DFT results

[DFT (r2SCAN)] D019 Mn3Ge(10-10): surface energy = 1.14 J/m2
[r2SCAN+rVV10] Ba6 Bi3 O1(010) [Cmc2_1], terminated by 2 Ba, with Ba beneath: surface energy = 0.63 J/m2
[r2SCAN+rVV10] Al3 Li1 Se14 Y6(10-10) [P3]: surface energy = 0.75 J/m2
[PET-MAD-S 1.6 (machine-learned potential)] Pt5 W1(010) [Cmmm], 17.6 Å film: surface energy = 1.66 J/m2